Calculated properties

Crystal & Space group & Functional & Mean distance from Zr to its 8 nearest neighbours [Å] & Mean distance from Hf to its 8 nearest neighbours [Å] \\
\hline
ZrHfBr₅Cl & Cm, #8 & r²SCAN+D3(BJ) & 2.781 & 2.755 \\